[r2SCAN+rVV10] C9H6FeO8 (space group P-1, No. 2): elastic constant C24 = 2.7 GPa, elastic constant C25 = 1.8 GPa, elastic constant C26 = -0.5 GPa, elastic constant C34 = -1.8 GPa, elastic constant C35 = 1.7 GPa, elastic constant C36 = 2.8 GPa
[r2SCAN] Co3Ni (space group Imm2, No. 44): density ρ = 9.20 g/cm³
[r2SCAN] Ti2InC (space group R3m, No. 160): average Bader volume per Ti atom = 10.4 Å^3, average Bader volume per In atom = 25.6 Å^3, average Bader volume per C atom = 13.7 Å^3
[r2SCAN] SrMgGa2Al2 (space group P-3m1, No. 164): Re(ε) at 633 nm = -6.8, dielectric loss factor ε″ at 633 nm wavelength = 24
[r2SCAN+U] KBa2Cr2F11 (space group I4/mmm, No. 139): avg. spin mag. moment per Cr (own + induced) = 3 μB
[r2SCAN+rVV10] NaHg2F8 (space group C2/m, No. 12): ω_p = 1.46 eV, rms electron group velocity at E_F = 2.02 ×10⁵ m/s, bulk resistivity × electron mean free path = 46.5 ×10⁻¹⁶ Ω m², smallest principal plasma frequency = 0.04 eV, highest plasma frequency ω_p in any direction = 2.52 eV, ρλ along the most favorable axis = 15.6 ×10⁻¹⁶ Ω m²
[r2SCAN shifted to the HSE06 gap] RbHg3F7 (space group C2/m): energy at which direct absorption first reaches 1 per micrometre = 3.62 eV, calculated absorption onset relative to the band gap = 0.66 eV, energy at which direct absorption first reaches 10 per micrometre = 4.80 eV, direct optical absorption coefficient α at λ = 589 nm = 0.00 per μm, theoretical maximum power conversion efficiency of a 0.5 μm thick solar cell from direct absorption = 1.4 %
[r2SCAN] AgScCr2O8 (space group I-4m2, No. 119) (remark: signs depend on the cell's orientation): EO coefficient r13 = 15.7 pm/V, EO coefficient r51 = 9.43 pm/V